Calculated properties

r2SCAN shifted to the HSE06 gap predicts that orthorhombic AlAs<sub>2</sub>LiNa<sub>2</sub> (Cmce, no. 64) has a calculated onset above band gap of 0.04 eV, an onset of direct absorption at 10 per μm of 3.01 eV, a direct absorption at 589 nm of 0.00 per μm and an efficiency of an ideal solar cell 0.5 μm thick by direct absorption of 18.1 %.
r2SCAN+rVV10 shifted to the HSE06 gap predicts that monoclinic PaPr<sub>2</sub>Rb<sub>2</sub>Se<sub>6</sub> (C2/m, no. 12) (remark: 4f levels left out) has a calculated onset above band gap of 0.06 eV, an onset of direct absorption at 10 per μm of 4.24 eV, a direct absorption at 589 nm of 1.4 per μm and an efficiency of an ideal solar cell 0.5 μm thick by direct absorption of 15.8 %.
r2SCAN+U shifted to the HSE06 gap gives triclinic CrO<sub>24</sub>P<sub>6</sub>W<sub>3</sub> (P1, no. 1) a calculated onset above band gap of 0.15 eV, an onset of direct absorption at 10 per μm of 3.92 eV, a direct absorption at 589 nm of 3.9 per μm and an efficiency of an ideal solar cell 0.5 μm thick by direct absorption of 21.3 %.
r2SCAN+rVV10 shifted to the HSE06 gap gives triclinic C<sub>5</sub>H<sub>4</sub>Br<sub>13</sub>Cu<sub>5</sub>N (P-1, no. 2) a calculated onset above band gap of 0.16 eV, an onset of direct absorption at 10 per μm of 2.02 eV and an efficiency of an ideal solar cell 0.5 μm thick by direct absorption of 22.2 %.
r2SCAN+rVV10 shifted to the HSE06 gap predicts that hexagonal MoS<sub>4</sub>Se<sub>4</sub>W<sub>3</sub> (P-6m2, no. 187) has a calculated onset above band gap of 0.78 eV, an onset of direct absorption at 10 per μm of 2.24 eV, a direct absorption at 589 nm of 7.9 per μm and an efficiency of an ideal solar cell 0.5 μm thick by direct absorption of 13.6 %.
r2SCAN shifted to the HSE06 gap gives monoclinic O<sub>12</sub>Ru<sub>2</sub>Tm<sub>5</sub> (C2/m, no. 12) (remark: 4f levels left out) a calculated onset above band gap of 0.13 eV, an onset of direct absorption at 10 per μm of 2.64 eV, a direct absorption at 589 nm of 0.00 per μm and an efficiency of an ideal solar cell 0.5 μm thick by direct absorption of 12.9 %.
r2SCAN+U shifted to the HSE06 gap gives tetragonal Bi<sub>2</sub>O<sub>6</sub>VZn (P4mm, no. 99) a calculated onset above band gap of 0.94 eV, an onset of direct absorption at 10 per μm of 3.90 eV, a direct absorption at 589 nm of 0.00 per μm and an efficiency of an ideal solar cell 0.5 μm thick by direct absorption of 2.1 %.
r2SCAN+rVV10 shifted to the HSE06 gap gives monoclinic GeSe<sub>4</sub>Sn<sub>3</sub> (Pm, no. 6) a calculated onset above band gap of 0.51 eV, an onset of direct absorption at 10 per μm of 1.92 eV, a direct absorption at 589 nm of 24 per μm and an efficiency of an ideal solar cell 0.5 μm thick by direct absorption of 18.2 %.
r2SCAN+U shifted to the HSE06 gap gives trigonal AcNiO<sub>6</sub>Rh (P312, no. 149) a calculated onset above band gap of 0.11 eV, an onset of direct absorption at 10 per μm of 1.80 eV, a direct absorption at 589 nm of 0.33 per μm and an efficiency of an ideal solar cell 0.5 μm thick by direct absorption of 23.4 %.
r2SCAN+rVV10 shifted to the HSE06 gap gives YAgTe2 (P21/c) a calculated onset above band gap of 0.30 eV, an onset of direct absorption at 10 per μm of 2.14 eV, a direct absorption at 589 nm of 8.0 per μm and an efficiency of an ideal solar cell 0.5 μm thick by direct absorption of 26.3 %.
r2SCAN shifted to the HSE06 gap gives triclinic Bi<sub>2</sub>CeNpO<sub>8</sub> (P-1, no. 2) a calculated onset above band gap of 0.14 eV, an onset of direct absorption at 10 per μm of 2.74 eV, a direct absorption at 589 nm of 0.00 per μm and an efficiency of an ideal solar cell 0.5 μm thick by direct absorption of 18.7 %.
r2SCAN shifted to the HSE06 gap gives AmBrF (P4/nmm) a calculated onset above band gap of 0.25 eV, an onset of direct absorption at 10 per μm of 3.59 eV, a direct absorption at 589 nm of 0.00 per μm and an efficiency of an ideal solar cell 0.5 μm thick by direct absorption of 8.0 %.